First-principles data

| Formula | Symmetry | System | Theory | Result |
|---|---|---|---|---|
| MgFeGe | P4/nmm | - | PBE | net spin moment 0.00 μB per atom |
| cubic SrAuN | F-43m | - | r²SCAN | heat of formation 0.02 eV/atom |
| triclinic LiCaZr2F11 | P1 | - | r²SCAN | crystallographic density D_x 3.39 g/cm3; cohesive energy per atom 5.61 eV/atom |
| orthorhombic chromium(II,III) fluoride | Imma | - | r2SCAN+U | crystallographic density D_x 3.04 g/cm3 |
| Hg2MgS2Se | I-4m2 | - | PBE+D3(BJ) | hole effective mass (harmonic mean over directions) 0.158 m₀ |
| cubic Sc3PbC | Pm-3m | - | r²SCAN | crystallographic density D_x 6.26 g/cm3; cohesive energy per atom 5.32 eV/atom; Fermi-level density of states 0.51 per eV per atom |
| rhombohedral InGaSe2 | R3m | atomically thin sheet, 2 layers | PBE+D3(BJ) | energy of cleavage 0.32 J/m2 |
| rhombohedral LiVN2 | R3m | - | r²SCAN | volume 8.8 Å³/atom |